First-principles data

At the r2SCAN meta-GGA level, ZnCa2P (Amm2) shows an unscreened plasma energy of the conduction electrons of 2.64 eV, a minimum Drude plasma frequency over polarization directions of 0.84 eV, a lowest plasmon excitation energy of 13.45 eV, a solar absorptance αs (opaque) of 60 %, a T_vis of a 10 nm film of 30 % and a width of the photon-energy range with hyperbolic dispersion of 1.03 eV.

At the r2SCAN meta-GGA level, Y4Pd3 (R-3m) shows an unscreened plasma energy of the conduction electrons of 4.02 eV, a minimum Drude plasma frequency over polarization directions of 3.90 eV, a lowest plasmon excitation energy of 11.28 eV, a LSPR quality factor −ε′/ε″ (λ = 633 nm) of 0.42, a solar absorptance αs (opaque) of 41 % and a T_vis of a 10 nm film of 45 %.